Computed values

olivine-type Mg2SiS4, conduction-band electrons / HSE06 + SOC / max. power factor/τ (Seebeck magnitude ≥ 100 μV/K, T = 300 K) 3.4 ×10¹⁰ W/(m K² s) / max. power factor/τ (Seebeck magnitude ≥ 100 μV/K, T = 600 K) 14 ×10¹⁰ W/(m K² s)